Computed values

La3Y5Se8 (space group R-3m) | r2SCAN+rVV10 | unscreened plasma energy of free electrons 5.44 eV | least unscreened plasma energy over polarisations 5.35 eV | lowest plasmon 2.71 eV | width of clear window above plasmon 0.00 eV | plasmonic quality −ε1/ε2 at 633 nm 1.2 | sunlight absorbed by an opaque piece 35 %
P3221 SiO2(10-10) on Pmc21 InGaN2(010) [wurtzite (10-10)] | r2SCAN+rVV10 | shortest distance across 1.77 Å
Ca2AlSi, thin (010)-oriented layer, about 11 Å thick, orientation given in the ordered crystal's axes, with strontium in place of the outermost calcium | DFT (PBEsol) | density of states within about 0.2 eV of the Fermi level 0.519 states/eV per atom
orthorhombic WTi3O8 (space group Immm) | hybrid DFT (HSE06) | density of states within about 0.4 eV of the Fermi level 0.154 states/eV per atom | spin polarisation near the Fermi level 94.63 % | largest spin moment on one atom 0.696 μB
tetragonal BiNbO4 (space group I41/a), electron carriers | r2SCAN with spin–orbit coupling | highest power factor over relaxation time (300 K) 27 ×10¹⁰ W/(m K² s) | highest power factor over relaxation time (600 K) 37 ×10¹⁰ W/(m K² s) | highest power factor over relaxation time (900 K) 42 ×10¹⁰ W/(m K² s)
orthorhombic Sr4Pt3P (space group Pmm2) | DFT (r2SCAN) | elastic constant (C44) 27.7 GPa | elastic constant (C55) 24.6 GPa | elastic constant (C66) 22.7 GPa
tetragonal CuInSe2 (space group I-42m) | r2SCAN+rVV10 and r2SCAN | elastic constant (C11) 41.7 GPa | elastic constant (C12) 33.4 GPa | elastic constant (C13) 16.0 GPa | elastic constant (C33) 36.8 GPa | elastic constant (C44) 7.6 GPa | elastic constant (C66) 36.7 GPa
tetragonal Ba4ZnIn3 (space group P4/mmm) | DFT (r2SCAN) | resistivity times mean free path along worst axis 28.7 ×10⁻¹⁶ Ω m²
tetragonal Mn2Co2Ni2InGa (space group P-4m2) | r2SCAN with spin–orbit coupling | spin magnetisation 1.18 T
monoclinic MgAl4SiP6 (space group P21) | Boltzmann equation in r2SCAN | share of the lattice thermal conductivity that is tunnelling between modes at 300 K by the Boltzmann equation in r2SCAN 0.80 % | ratio of the best direction's lattice thermal conductivity to the worst's at 300 K by the Boltzmann equation in r2SCAN 1.13 | lattice thermal conductivity in its worst direction at 300 K by the Boltzmann equation in r2SCAN 37.48 W/(m K) | mean width of the phonons, as a share of their frequency, at 300 K by the Boltzmann equation in r2SCAN 0.38 % | mean lattice thermal conductivity in r2SCAN at 300 K 39.9 W/(m K)
Cr3Au5 (space group Cmmm), +1.5% biaxial strain in the (001) plane | PBEsol+DMFT (remark: not the ground state) | largest lasting moment of a d shell in the paramagnet 4.447 μB | largest instantaneous moment of a d shell 4.515 μB
orthorhombic BaCaMgSbAs (space group Cmc21) | r2SCAN+rVV10 | electrons per atom (filled shells, Ba 5p) 6.0 | band centre from the valence band top (filled shells, Ba 5p) -13.51 eV | electrons per atom (filled shells, Sb 5s) 1.8 | band centre from the valence band top (filled shells, Sb 5s) -8.51 eV | electrons per atom (filled shells, Sb 5p) 5.0 | band centre from the valence band top (filled shells, Sb 5p) -1.54 eV
rhombohedral ZnIn2TiO6 (space group R3) | DFT (PBEsol) (remark: without LO-TO splitting) | highest zone-center phonon 663 cm⁻¹
La4Bi2SbSe (space group P2/m) | r2SCAN+rVV10 | unscreened plasma energy of free electrons 3.01 eV | lowest plasmon 0.84 eV | width of clear window above plasmon 0.24 eV | sunlight absorbed by an opaque piece 64 % | daylight through a 10 nm film 41 % | width of hyperbolic range 0.00 eV
tetragonal Pd7AgTe2 (space group I4/mmm) | DFT (r2SCAN) | nearest neighbours (Pd–Te) 2.65 Å | nearest neighbours (Pd–Ag) 2.82 Å | nearest neighbours (Pd–Pd) 2.82 Å
orthorhombic Mg2Pd8Te (space group Immm) | DFT (r2SCAN) | permittivity at 633 nm (ε1) -5.6 | permittivity at 633 nm (ε2) 17
orthorhombic SrCaSn2O6 (space group Pmc21), T/K = 600 | DFT (r2SCAN) | lattice thermal conductivity (a) 2.7 W/(m K) | lattice thermal conductivity (b) 2.7 W/(m K) | lattice thermal conductivity (c) 2.7 W/(m K)
triclinic BaCa2Si3O9 (space group P-1), Al-for-Si substitution (Al_Si), atomic position 2i: 0.38, 0.4, 0.78 | r2SCAN with HSE06 band edges (remark: further charges may be stable) | zero phonon line (electron capture at charge 0) 4.83 eV | relaxation energy (electron capture at charge 0) 1.35 eV | mean phonon energy (electron capture at charge 0) 58 meV | lower bound on the Huang Rhys factor (electron capture at charge 0) 23.1 | classical barrier to nonradiative capture (electron capture at charge 0) 2.26 eV | emission peak if radiative (electron capture at charge 0) 3.48 eV
tetragonal Ba2SrNa (space group P4mm) | hybrid DFT (HSE06) | theoretical band gap 0.00 eV
trigonal Zr2N2S (01-11) (space group P-3m1), N termination above Zr | DFT (r2SCAN) | surface energy 1.07 J/m²
trigonal Hg2Zn4SeTe5 (space group P3m1) | PET-OMAD-S+D3(BJ) (machine-learned potential) | bulk modulus 52 GPa
α-quartz BeF2 (11-20) | r2SCAN+rVV10 | surface energy 1.00 J/m²
tetragonal MgTl2SiTe4 (100) (space group I-42m), 12.5 Å thick | HISS | surface ionization energy 6.14 eV
triclinic C10H11NO2 (space group P-1) | r2SCAN+rVV10 | electron density of states mass 6.7 m_e | effective density of conduction states at 300 K 4.3e+20 per cm³ | distance to the next conduction band 0.08 eV | hole mass 5.1 m_e | hole density of states mass 5.8 m_e | effective density of valence states at 300 K 3.5e+20 per cm³